first-order quasi-harmonic phonons in HSE06 (with r2SCAN's k-mesh correction) gives LaPd3Se4 (Pm-3n, no. 223) a V(300 K) from first-order QHA with HSE06 of 22.21 Å³ per atom and a fraction of the positive expansion contribution compensated by NTE modes (mode Grüneisen parameter γi < 0) at 300 K, calculated with HSE06 of 5 %.